Simulation summary

formula  symmetry  functional  energy separation between the CBM and the opposite-spin conduction band edge [eV]  splitting between the lowest and next conduction bands at the conduction band minimum [eV]  minimum VB1–VB2 splitting over states near the VBM [eV]  mh* along the lightest direction [m₀]  effective hole mass mh* along the direction of largest mass [m₀]  energy separation between the VBM and the opposite-spin valence band edge [eV]
Ge1 Li1 Mg2 N1 O3  Pmn2_1, no. 31  a calculation of effective masses (r²SCAN on HSE06's structure, without spin-orbit coupling)  0.00  3.12  0.00  4.38  16.34  0.00